{"compound": "orthorhombic CaIn2O2", "space_group": "Ibam", "method": "DFT (r2SCAN)", "mass density [g cm⁻³]": 5.15, "signed distance to the hull of all other phases (positive above) [meV per atom]": 249, "cohesive energy [eV per atom]": 4.18, "N(EF) [per eV per atom]": 0.10}
{"compound": "cubic AgSc2Au", "space_group": "Fm-3m", "method": "r2SCAN+SOC", "DOS within ~0.2 eV of EF [states/eV per atom]": 0.670, "Fermi-surface average of vF [10⁵ m/s]": 4.190}